Calculated properties

Task: estimate the DFT-HSE06 result for AgCuOS (P21/m, No. 11).
Answer: theoretical band gap 0.00 eV

Task: estimate the DFT-HSE06 result for a random solid solution of (Sc0.65In0.35)2Si2O7 (C2/m, No. 12).
Answer: theoretical band gap 5.76 eV

Q: What does DFT-HSE06 give for ClGaTe (Pnnm, No. 58)?
A: The theoretical band gap is 3.03 eV.

Task: estimate the r2SCAN+D4 result for AgAlHg2S4 (I-42m, No. 121).
Answer: theoretical band gap 0.90 eV

Task: estimate the DFT-HSE06 result for AsCd2Ge2P3 (P2221, No. 17).
Answer: theoretical band gap 1.32 eV

Task: estimate the DFT-r2SCAN result for C3Ga2Ta5 (R-3m, No. 166).
Answer: theoretical band gap 0.00 eV

Q: What does DFT-HSE06 give for chalcopyrite As2BeGe?
A: The theoretical band gap is 1.32 eV.

Q: What does r2SCAN+rVV10 give for Cs3S6Sr2U (C2/m, No. 12)?
A: The theoretical band gap is 1.47 eV.